First-principles data

r2SCAN+rVV10 run on amorphous C₆₃Si₃₂H₅ (2.841 g/cc) (remark: a learned potential made the glass) finished: constant-volume specific heat (harmonic approximation, 500 K) = 1.09 J/(g K), constant-volume specific heat (harmonic approximation, 600 K) = 1.18 J/(g K)
first-order quasi-harmonic phonons in HSE06 (with r2SCAN's k-mesh correction) run on ZnBeSe₂ (I4̄2d) finished: V(300 K) from first-order QHA with HSE06 = 20.07 Å³/atom, fraction of the positive contribution to thermal expansion canceled by modes with negative Grüneisen parameters at 300 K (HSE06) = 5 %
GGA-PBEsol run on L12-ordered Pt₃Cu finished: room-temperature resistivity = 7.9 μΩ-cm
r2SCAN+rVV10 run on BaSn₂P₂ (P4₂mc) finished: energy above the convex hull = 55 meV per atom, cohesive energy (E_coh) = 3.81 eV/atom, volumetric mass density = 4.88 g/cc, formation enthalpy with spin-orbit coupling = -0.562 eV/atom
r²SCAN run on Sc₆Ge₅ (Ibam) finished: distance between the nearest scandium and germanium atoms = 2.62 Å
r2SCAN+U and HSE06 run on Na₃Fe₅O₉ (C2/c) finished: electronic contribution to the dielectric constant = 3.92, ionic permittivity = 6.01, refractive index = 1.98, optical anisotropy Δn = 0.156, sub-bandgap reflectance = 0.108, αe = 25.3 Å³ per formula unit
r²SCAN run on Na₂Pd₃O₄ (Immm) finished: electron–LO-phonon coupling constant αe = 1.46, polaronic binding energy of a conduction electron = 64 meV, e⁻ polaron eff. mass = 2.8 mₑ, average LO phonon energy = 44 meV
r2SCAN+U run on Fe₃(HPO₄)₄·4H₂O (P2₁/c) finished: band gap pressure coefficient = -15.2 meV/GPa, calculated ∂Eg/∂(ln V) = 0.83 eV, calculated V(∂Eg^dir/∂V) = 0.83 eV, slope of ln(magnetic moment) vs. ln(volume) = 0.00, K = 54.3 GPa
r2SCAN with HSE06 band edges run on chalcopyrite cadmium silicon diarsenide (I4̄2d), interstitial As (Asᵢ) finished: zero-phonon energy for hole capture at a centre of charge 0 = 0.83 eV, Franck–Condon relaxation energy on hole trapping by the 0 charge state = 0.50 eV
r2SCAN with HSE06 band edges run on SrMgGe (Pnma), Li on Mg's site, in the growth that favours it most finished: charge-state 0 formation energy (EF at the VB maximum) = -0.04 eV, charge-state -1 formation energy (EF at the VB maximum) = -0.03 eV
r²SCAN run on NiIr₂Zn₅ (I4/mmm) finished: EFG Vzz (Ni) = 1.87 ×10²¹ V/m², EFG asymmetry parameter η at the Ni site = 0.00, unsigned quadrupole coupling constant (QCC) of Ni = 7.31 MHz, highest zero-field quadrupole resonance frequency of the Ni nuclei = 3.66 MHz
HSE run on BaHfF₆ (barium hexafluorohafnate) (Cmme) finished: calculated band gap Eg = 9.53 eV
r²SCAN run on ZrPdZn (P6₃/mmc) finished: EFG Vzz (Zr) = 8.30 ×10²¹ V/m², EFG asymmetry parameter η at the Zr site = 0.00, unsigned quadrupole coupling constant (QCC) of Zr = 35.3 MHz, highest zero-field quadrupole resonance frequency of the Zr nuclei = 10.6 MHz, EFG Vzz (Pd) = 9.56 ×10²¹ V/m², EFG asymmetry parameter η at the Pd site = 0.00
r²SCAN run on Pd₅Al₃ (Pbam), (041) slab finished: surface energy = 1.53 J/m²
r²SCAN run on YScO₃ (yttrium orthoscandate) (R3̄), temperature: 600 K finished: lattice thermal conductivity (κl) along [100] = 4.8 W/(m K), lattice contribution to the b-axis thermal conductivity = 4.8 W/(m K), c-axis phonon thermal conductivity kph = 4.5 W/(m K)
r2SCAN+U run on NaSn₂MoF₈ (P1̄) finished: F 2p PDOS per atom integrated over occupied states = 5.6, barycentre of the filled part of the F 2p band referenced to the valence band edge Ev = -4.54 eV